Simulation summary

Compound, Symmetry, Case, Method, Remark, Result
Ti4AuSiC2, "P-6m2, hexagonal", -, r2SCAN meta-GGA, -, average atomic basin volume of titanium from Bader analysis 9.2 Å3; average atomic basin volume of gold from Bader analysis 23.6 Å3; average atomic basin volume of silicon from Bader analysis 20.7 Å3; average atomic basin volume of carbon from Bader analysis 12.8 Å3
ordered W0.25Mo0.75Te1.5Se0.5, "P-6m2, hexagonal", holes, r2SCAN with spin–orbit coupling, "The undoped crystal's own electrons and holes change the coefficient by 10 μV/K or more up to 10¹⁹ per cm³ at 600 K and up to 10²⁰ at 900 K, and the second set's often at heavier doping and lower temperature too. Those values, of which some even have their sign reversed, hang on the gap, and on giving electrons and holes the same relaxation time. r2SCAN usually makes a gap too narrow", Seebeck coefficient at 300 K and a carrier concentration of 1e+18 cm⁻³ 556 uV/K; Seebeck coefficient at 300 K and a carrier concentration of 1e+19 cm⁻³ 359 uV/K; Seebeck coefficient at 300 K and a carrier concentration of 1e+20 cm⁻³ 172 uV/K; Seebeck coefficient at 300 K and a carrier concentration of 1e+21 cm⁻³ 44 uV/K
MgTi3N4, "Cmmm, orthorhombic", -, first-order quasi-harmonic phonons in HSE06 (with r2SCAN's k-mesh correction), -, quasi-harmonic atomic volume at 300 K (HSE06) 9.51 A^3/atom; fraction of the positive contribution to thermal expansion canceled by modes with negative Grüneisen parameters at 300 K (HSE06) 0.00 %
Sr4Ru3O10, "Cmce, orthorhombic", -, r2SCAN meta-GGA, -, volumetric mass density 6.20 g/cm³
ordered La2BiSb0.5As0.5, "P2/m, monoclinic", -, r2SCAN+rVV10, -, bulk elastic modulus 58 GPa
Au2ZnAl, C2/m, -, r2SCAN meta-GGA, -, ρλ along the worst axis 11.9 ×10⁻¹⁶ Ω m²
a-O66.67Zr33.33, -, "Ti interstitial, ⟨…⟩ over sites", HSE06 hybrid DFT, this method missed its lab check; a learned potential made the glass; only 2 of 6 sites gave a value, "ε_vert(0→+1) − E_VBM 3.79 eV; vertical transition level (0 → +1), depth below the conduction band minimum 1.43 eV"
Ra4SiI4, C2/m, -, r2SCAN+rVV10, -, volume 48 A^3/atom
Lu5Ga3, "P6_3/mcm, hexagonal", (10-11) facet, r2SCAN meta-GGA, -, work function φ 3.2 eV
Mg2Ir5AlB2, "P4/mbm, tetragonal", -, r2SCAN meta-GGA, -, modulus of rigidity 124 GPa; Young's modulus 317 GPa; lateral contraction ratio ν 0.27; volumetric mass density 13.7 g/cm³; bulk modulus (K) 234 GPa; Ranganathan–Ostoja-Starzewski anisotropy index 0.11
Ca5VO6, "C2/m, monoclinic", -, r2SCAN+U, -, second-order elastic constant C11 236 GPa; second-order elastic constant C12 65.8 GPa; second-order elastic constant C13 73.2 GPa; second-order elastic constant C22 234 GPa; second-order elastic constant C23 72.7 GPa; second-order elastic constant C33 228 GPa
CoC4N6, "Pnnm, orthorhombic", -, HSE06 hybrid DFT, -, calculated electronic band gap 4.0 eV